DFT results

formula & symmetry & theory & result \\
\hline
YRuO4 & P21/c & PBEsol & volume of the conventional unit cell (24 atoms) 280.8 Å³ \\
triclinic CaO6W2 & P1 & r2SCAN+U & volume of the conventional unit cell (Z = 2) 227.5 Å³ \\
trigonal Cs2H6RhRu & P-3m1 & r2SCAN & volume of the conventional unit cell (Z = 1) 172.8 Å³ \\
cubic Ca3Pb & Pm-3m & r2SCAN & volume of the conventional unit cell (Z = 1) 128.1 Å³ \\
rhombohedral N2Zr3 & R-3m & HSE06 & volume of the conventional unit cell (hexagonal axes, Z = 3) 215.5 Å³; volume per atom 14.37 Å³ \\
trigonal As2Li3Sc & P-3m1 & r2SCAN & volume of the conventional unit cell (Z = 1) 95.73 Å³ \\
D03-ordered triiron aluminide & - & WC & volume of the conventional unit cell (16 atoms) 183.9 Å³ \\
hexagonal As2In2Sr & P63/mmc & HSEsol & volume of the conventional unit cell (10 atoms) 275.6 Å³ \\
BaCaSe2 & P63/mmc & r2SCAN & volume of the conventional unit cell 247.1 Å³; number of formula units Z 2; volume per atom 30.89 Å³ \\
tetragonal GaN8Sc7 & P4/mmm & HSE06 & volume of the conventional unit cell (16 atoms) 177.6 Å³ \\
rhombohedral Ag2Cl6RbY & R-3 & HSE06 & volume of the conventional unit cell (hexagonal axes) 975.1 Å³; number of formula units Z 3 \\
orthorhombic Nb2O6Y & Pnma & r2SCAN & volume of the conventional unit cell (Z = 4) 439.9 Å³; volume per atom 12.22 Å³ \\